Calculated properties

At the GGA-PBEsol level, Ni₈Al (space group I4/mmm) shows an elastic constant C13 of 178.6 GPa, an elastic constant C33 of 297.4 GPa, an elastic constant C44 of 142.9 GPa, a largest spin moment on one atom of 0.413 μB, a Poisson's ratio (Hill average) of 0.301 and a longitudinal speed of sound in a polycrystal of 6.381 km/s. At the GGA-PBEsol level, CaMgO2 (space group Pmmn) (+0.8% biaxial strain in the (001) plane) (remark: without LO-TO splitting) shows a highest zone-center phonon of 523 cm⁻¹. At the r²SCAN level, Ca₂Ni₃PdSn₄ (space group P-4m2) shows a permittivity at 633 nm (ε1) of -7.3 and a permittivity at 633 nm (ε2) of 10. According to r2SCAN+rVV10, SrPd₂Bi₂ (space group P2₁/m) has a work of adhesion to sapphire(0001) by r2SCAN+rVV10 of 1.18 J/m², an energy of the interface with sapphire(0001) by r2SCAN+rVV10 of 1.80 J/m² and a wetting ratio with sapphire(0001) by r2SCAN+rVV10 of 0.69. According to r²SCAN, Sr₄OBr₆ (space group P6₃mc) has a refractive indices for light polarised (across c) of 1.817 and a refractive indices for light polarised (along c) of 1.825. At the GGA-PBEsol level, Ta3PtN (space group Pmmm) (remark: without LO-TO splitting) shows a highest zone-center phonon of 700 cm⁻¹. At the PET-MAD-S 1.6 (machine-learned potential) level, Ti5Pt3 (space group P-4m2) shows a volume of 15.6 Å³ per atom. At the PET-MAD-S 1.6 (machine-learned potential) level, InGaSb₂ (space group P3m1) shows a volume of 32.0 Å³ per atom. According to SevenNet-l3i5 (machine-learned potential), PdCuSb2 (space group P-3m1) has a lowest optical phonon at the zone centre (negative if imaginary) of 79.88 cm⁻¹. According to r2SCAN+rVV10, amorphous 68.6SiO₂·14.3Bi₂O₃·17.1HfO₂ (remark: a learned potential made the glass) has a density of 4.91 g/cm³. According to r2SCAN with HSE06 band edges, aluminum at the zirconium position in Zr₂ON₂ (space group P1) (1a (0.79, 0.32, 0.04)) has a transition level above valence band (0/-1) of 0.60 eV and a transition level below conduction band (0/-1) of 2.05 eV. At the r2SCAN+rVV10 level, Ce₂ScI₆ (space group C2/m) shows a formation energy of -1.45 eV per atom.